DFT results

Q: What does DFT (r2SCAN) give for La2GeSi (Amm2)?
A: The n(Ge 4p) per atom summed over filled states is 2.8, the mean energy of the filled germanium 4p states measured from the Fermi level is -2.35 eV, the n(Si 3p) per atom summed over filled states is 2.8 and the mean energy of the filled silicon 3p states measured from the Fermi level is -2.41 eV.

Q: What does DFT (r2SCAN) give for V4CSe5 (C2/m)?
A: The n(V 3d) per atom summed over filled states is 3.8, the mean energy of the filled vanadium 3d states measured from the Fermi level is -2.53 eV, the n(C 2p) per atom summed over filled states is 3.4, the mean energy of the filled carbon 2p states measured from the Fermi level is -4.26 eV, the n(Se 4p) per atom summed over filled states is 4.4 and the mean energy of the filled selenium 4p states measured from the Fermi level is -3.27 eV.

Task: estimate the DFT (r2SCAN) result for Ir3ThB2 (#191).
Answer: n(Th 6d) per atom summed over filled states 2.7, mean energy of the filled thorium 6d states measured from the Fermi level -3.70 eV, n(Th 5f) per atom summed over filled states 0.7, mean energy of the filled thorium 5f states measured from the Fermi level -2.63 eV, n(Ir 5d) per atom summed over filled states 7.8 and mean energy of the filled iridium 5d states measured from the Fermi level -3.79 eV

Task: estimate the r2SCAN+U result for PuK3O4 (#65).
Answer: n(K 3p) per atom summed over filled states 5.9, centre of gravity of the occupied K 3p states with respect to the top of the valence band -13.09 eV, n(Pu 6d) per atom summed over filled states 1.5, centre of gravity of the occupied Pu 6d states with respect to the top of the valence band -2.99 eV, n(Pu 5f) per atom summed over filled states 4.8 and centre of gravity of the occupied Pu 5f states with respect to the top of the valence band -1.46 eV

Task: estimate the r2SCAN+rVV10 result for Bi2AuAgBa (#11).
Answer: n(Ba 5p) per atom summed over filled states 6.0, mean energy of the filled barium 5p states measured from the Fermi level -14.05 eV, n(Ag 4d) per atom summed over filled states 9.8, mean energy of the filled silver 4d states measured from the Fermi level -5.06 eV, n(Au 5d) per atom summed over filled states 9.7 and mean energy of the filled gold 5d states measured from the Fermi level -4.57 eV

Task: estimate the DFT (r2SCAN) result for LaRu2Al10 (Cmcm).
Answer: n(Al 3p) per atom summed over filled states 2.1 and mean energy of the filled aluminum 3p states measured from the Fermi level -3.92 eV

Task: estimate the DFT (r2SCAN) result for Ta2CAs (P63/mmc).
Answer: n(Ta 5d) per atom summed over filled states 3.9, mean energy of the filled tantalum 5d states measured from the Fermi level -4.21 eV, n(C 2p) per atom summed over filled states 3.3, mean energy of the filled carbon 2p states measured from the Fermi level -5.39 eV, n(As 4s) per atom summed over filled states 1.5 and mean energy of the filled arsenic 4s states measured from the Fermi level -12.42 eV

Q: What does DFT (r2SCAN) give for Ni4ZrGe2 (#136)?
A: The n(Zr 4d) per atom summed over filled states is 3.1, the mean energy of the filled zirconium 4d states measured from the Fermi level is -2.63 eV, the n(Ni 3d) per atom summed over filled states is 8.9, the mean energy of the filled nickel 3d states measured from the Fermi level is -2.08 eV, the n(Ge 4s) per atom summed over filled states is 1.4 and the mean energy of the filled germanium 4s states measured from the Fermi level is -9.83 eV.

Task: estimate the DFT (r2SCAN) result for Zr2Nb3Ga4 (P21/c).
Answer: n(Zr 4d) per atom summed over filled states 3.0, mean energy of the filled zirconium 4d states measured from the Fermi level -1.55 eV, n(Nb 4d) per atom summed over filled states 4.3, mean energy of the filled niobium 4d states measured from the Fermi level -1.69 eV, n(Ga 4s) per atom summed over filled states 1.0 and mean energy of the filled gallium 4s states measured from the Fermi level -6.63 eV

Task: estimate the DFT (r2SCAN) result for LaIrPt (Imma).
Answer: n(Pt 5d) per atom summed over filled states 8.8 and mean energy of the filled platinum 5d states measured from the Fermi level -3.77 eV

Task: estimate the DFT (r2SCAN) result for Sr3Zn3Ga8 (C2/m).
Answer: n(Zn 3d) per atom summed over filled states 10, mean energy of the filled zinc 3d states measured from the Fermi level -7.48 eV, n(Ga 4s) per atom summed over filled states 1.3, mean energy of the filled gallium 4s states measured from the Fermi level -6.06 eV, n(Ga 4p) per atom summed over filled states 2.5 and mean energy of the filled gallium 4p states measured from the Fermi level -2.86 eV

Q: What does DFT (r2SCAN) give for Ir19La5P12 (#189)?
A: The n(P 3p) per atom summed over filled states is 3.4 and the mean energy of the filled phosphorus 3p states measured from the Fermi level is -6.20 eV.

Q: What does DFT (r2SCAN) give for Zn6La5Ba (#65)?
A: The n(Zn 3d) per atom summed over filled states is 9.9 and the mean energy of the filled zinc 3d states measured from the Fermi level is -7.20 eV.

Task: estimate the DFT (r2SCAN) result for InLi2 (#63).
Answer: n(In 5s) per atom summed over filled states 1.3, mean energy of the filled indium 5s states measured from the Fermi level -5.44 eV, n(In 5p) per atom summed over filled states 2.8 and mean energy of the filled indium 5p states measured from the Fermi level -1.74 eV

Task: estimate the DFT (r2SCAN) result for Y4Ni4Bi3Sb5 (P-4m2).
Answer: n(Y 4d) per atom summed over filled states 2.2, mean energy of the filled yttrium 4d states measured from the Fermi level -2.64 eV, n(Ni 3d) per atom summed over filled states 9.0, mean energy of the filled nickel 3d states measured from the Fermi level -1.79 eV, n(Bi 6s) per atom summed over filled states 1.8 and mean energy of the filled bismuth 6s states measured from the Fermi level -11.07 eV

Task: estimate the r2SCAN+rVV10 result for W2Te3Se (#187).
Answer: n(W 5d) per atom summed over filled states 5.1, centre of gravity of the occupied W 5d states with respect to the top of the valence band -2.72 eV, n(Te 5s) per atom summed over filled states 1.8, centre of gravity of the occupied Te 5s states with respect to the top of the valence band -11.45 eV, n(Te 5p) per atom summed over filled states 4.1 and centre of gravity of the occupied Te 5p states with respect to the top of the valence band -3.34 eV

Task: estimate the r2SCAN+rVV10 result for BiSbF8 (P21/m).
Answer: n(Sb 5p) per atom summed over filled states 0.8, centre of gravity of the occupied Sb 5p states with respect to the top of the valence band -5.05 eV, n(F 2p) per atom summed over filled states 5.6 and centre of gravity of the occupied F 2p states with respect to the top of the valence band -2.76 eV

Q: What does DFT (r2SCAN) give for NbCuF6 (#148)?
A: The n(Cu 3d) per atom summed over filled states is 9.7, the centre of gravity of the occupied Cu 3d states with respect to the top of the valence band is -0.52 eV, the n(Nb 4d) per atom summed over filled states is 2.3, the centre of gravity of the occupied Nb 4d states with respect to the top of the valence band is -7.68 eV, the n(F 2p) per atom summed over filled states is 5.5 and the centre of gravity of the occupied F 2p states with respect to the top of the valence band is -6.57 eV.

Q: What does r2SCAN+rVV10 give for Ba2MnScS5 (Cmc21)?
A: The n(Ba 5p) per atom summed over filled states is 6.0, the centre of gravity of the occupied Ba 5p states with respect to the top of the valence band is -12.00 eV, the n(Mn 3d) per atom summed over filled states is 5.4, the centre of gravity of the occupied Mn 3d states with respect to the top of the valence band is -2.75 eV, the n(Sc 3d) per atom summed over filled states is 1.6 and the n(S 3p) per atom summed over filled states is 5.1.

Q: What does DFT (r2SCAN) give for huntite-type LuAl3B4O12?
A: The n(B 2p) per atom summed over filled states is 1.0, the centre of gravity of the occupied B 2p states with respect to the top of the valence band is -4.74 eV, the n(O 2p) per atom summed over filled states is 5.0 and the centre of gravity of the occupied O 2p states with respect to the top of the valence band is -2.98 eV.

Task: estimate the DFT (r2SCAN) result for ZrHfCN (#160).
Answer: n(N 2p) per atom summed over filled states 4.2 and mean energy of the filled nitrogen 2p states measured from the Fermi level -5.00 eV

Q: What does DFT (r2SCAN) give for SnZn2La2 (#127)?
A: The n(Sn 5s) per atom summed over filled states is 1.5, the mean energy of the filled tin 5s states measured from the Fermi level is -7.50 eV, the n(Sn 5p) per atom summed over filled states is 3.3 and the mean energy of the filled tin 5p states measured from the Fermi level is -2.27 eV.

Q: What does DFT (r2SCAN) give for LaScAu4In2 (R-3m)?
A: The n(Au 5d) per atom summed over filled states is 9.6, the mean energy of the filled gold 5d states measured from the Fermi level is -4.89 eV, the n(In 5s) per atom summed over filled states is 1.3, the mean energy of the filled indium 5s states measured from the Fermi level is -5.84 eV, the n(In 5p) per atom summed over filled states is 2.4 and the mean energy of the filled indium 5p states measured from the Fermi level is -3.04 eV.

Q: What does DFT (r2SCAN) give for Pt4LaP6 (#15)?
A: The n(P 3p) per atom summed over filled states is 3.5 and the mean energy of the filled phosphorus 3p states measured from the Fermi level is -5.10 eV.

Q: What does DFT (r2SCAN) give for CoAs (P63/mmc)?
A: The n(Co 3d) per atom summed over filled states is 8.0, the mean energy of the filled cobalt 3d states measured from the Fermi level is -2.02 eV, the n(As 4s) per atom summed over filled states is 1.7, the mean energy of the filled arsenic 4s states measured from the Fermi level is -11.92 eV, the n(As 4p) per atom summed over filled states is 3.6 and the mean energy of the filled arsenic 4p states measured from the Fermi level is -4.46 eV.

Task: estimate the DFT (r2SCAN) result for Y8MgNi2Al (Imm2).
Answer: n(Y 4d) per atom summed over filled states 2.1, mean energy of the filled yttrium 4d states measured from the Fermi level -1.33 eV, n(Ni 3d) per atom summed over filled states 8.9, mean energy of the filled nickel 3d states measured from the Fermi level -2.07 eV, n(Al 3p) per atom summed over filled states 2.7 and mean energy of the filled aluminum 3p states measured from the Fermi level -1.87 eV

Task: estimate the DFT (r2SCAN) result for Pt2BaAs2 (#12).
Answer: n(Ba 5p) per atom summed over filled states 6.0, mean energy of the filled barium 5p states measured from the Fermi level -13.88 eV, n(Pt 5d) per atom summed over filled states 9.0, mean energy of the filled platinum 5d states measured from the Fermi level -3.46 eV, n(As 4s) per atom summed over filled states 1.8 and mean energy of the filled arsenic 4s states measured from the Fermi level -11.19 eV

Task: estimate the DFT (r2SCAN) result for Cu2Mg5Y (#71).
Answer: n(Y 4d) per atom summed over filled states 2.4, mean energy of the filled yttrium 4d states measured from the Fermi level -1.47 eV, n(Cu 3d) per atom summed over filled states 9.8 and mean energy of the filled copper 3d states measured from the Fermi level -3.13 eV

Q: What does r2SCAN+rVV10 give for BaAg2SnTe3Se (P1)?
A: The n(Ag 4d) per atom summed over filled states is 9.9, the centre of gravity of the occupied Ag 4d states with respect to the top of the valence band is -4.28 eV, the n(Ba 5p) per atom summed over filled states is 6.0, the centre of gravity of the occupied Ba 5p states with respect to the top of the valence band is -13.90 eV, the n(Sn 5s) per atom summed over filled states is 1.4 and the centre of gravity of the occupied Sn 5s states with respect to the top of the valence band is -8.56 eV.

Q: What does DFT (r2SCAN) give for SnHgBa (#194)?
A: The n(Ba 5p) per atom summed over filled states is 6.0, the mean energy of the filled barium 5p states measured from the Fermi level is -14.31 eV, the n(Hg 5d) per atom summed over filled states is 9.9, the mean energy of the filled mercury 5d states measured from the Fermi level is -7.95 eV, the n(Sn 5s) per atom summed over filled states is 1.7 and the mean energy of the filled tin 5s states measured from the Fermi level is -7.30 eV.

Q: What does r2SCAN+rVV10 give for C6H13N3O9S2 (#2)?
A: The n(C 2p) per atom summed over filled states is 2.6, the centre of gravity of the occupied C 2p states with respect to the top of the valence band is -5.10 eV, the n(H 1s) per atom summed over filled states is 0.5, the centre of gravity of the occupied H 1s states with respect to the top of the valence band is -6.71 eV, the n(O 2p) per atom summed over filled states is 4.8 and the centre of gravity of the occupied O 2p states with respect to the top of the valence band is -2.68 eV.

Q: What does DFT (r2SCAN) give for BiPaMoO6 (P-31c)?
A: The n(Bi 6s) per atom summed over filled states is 1.8, the centre of gravity of the occupied Bi 6s states with respect to the top of the valence band is -9.86 eV, the n(Bi 6p) per atom summed over filled states is 1.2, the centre of gravity of the occupied Bi 6p states with respect to the top of the valence band is -5.63 eV, the n(Pa 6d) per atom summed over filled states is 1.6 and the centre of gravity of the occupied Pa 6d states with respect to the top of the valence band is -5.42 eV.